Computed values

Compound; Symmetry; Theory; Four-phonon scattering fraction for heat-carrying modes at 300 K from the Boltzmann transport equation with r2SCAN [%]
Ca3Ge3V2O12; Ia-3d; r2SCAN; 4.0